With PBEsol, we obtain for ZrTaGeSn in P3m1 a volume of the conventional unit cell of 328.3 Å³, a number of atoms in the cell of 16 and a volume per atom of 20.52 Å³.